Compound	Space group	Case	Theory	Remark	ΔEf [eV]
Sn3GeO8	No. 47	neutral tin monovacancy (site 1 of 3), 24-atom simulation cell, with respect to the elemental phases	SCAN	doubtful: it includes the strain energy of another functional's geometry	12.92
BaPtGa3	I4mm	neutral Ga vacancy (4-fold site), 25-atom cell, from the pure elements	PET-OMat-S (machine-learned potential)	-	1.14
Al7BN8	No. 8	neutral aluminum monovacancy, Al-rich growth, Wyckoff site 4b at x = 0.34, y = 0.24, z = 0.17	r²SCAN	-	8.20
HfPtGa6	R-3m	neutral Hf interstitial, 32-atom cell, from the pure elements	LDA	doubtful: it includes the strain energy of another functional's geometry	-0.37
Sc4SbTe3	No. 139	neutral tellurium monovacancy (site 1 of 2), 32-atom simulation cell, with respect to the elemental phases	r²SCAN	doubtful: it includes the strain energy of another functional's geometry	3.58
FeB-type YNi	No. 62	neutral yttrium monovacancy, Y-rich chemical potentials	r²SCAN	ends as Ni on Y's site beside a vacancy of Ni	2.98
Ti2BN	No. 63	neutral nitrogen monovacancy, 32-atom simulation cell, with respect to the elemental phases	PET-MAD-S 1.6 (machine-learned potential)	-	3.73
PmTh2Pd	No. 63	neutral palladium monovacancy, Pd-rich chemical potentials	r²SCAN	-	2.35